Computed values

| Compound | Symmetry | Functional | Remark | Enthalpy of mixing ΔH_mix from the Pm-3m end members MgAg and MgAu [meV atom⁻¹] |
|---|---|---|---|---|
| Mg₂AgAu | P4/mmm | GGA-PBE | doubtful: the cell and its end members may not have kept one structure | -4.826 |